Calculated properties

[r²SCAN] HfFe4B2 [P42/mnm]: calculated band gap with spin-orbit coupling = 0.00 eV
[r²SCAN] FeTa5 [C2/m]: net moment = 0.1 μB per atom
[r2SCAN+rVV10] Rb7O2Br3 [I4/mmm]: electrons per atom (filled shells, Rb 4p) = 6.0, band centre from the valence band top (filled shells, Rb 4p) = -11.86 eV, electrons per atom (filled shells, O 2p) = 5.4, band centre from the valence band top (filled shells, O 2p) = -0.60 eV, electrons per atom (filled shells, Br 4p) = 5.7, band centre from the valence band top (filled shells, Br 4p) = -4.21 eV
[r2SCAN+rVV10] PbSr2BaBr8 [Pmmm]: hole mass (along a) = 0.95 m_e, hole mass (along c) = 0.97 m_e, hole mass (along b) = 1.3 m_e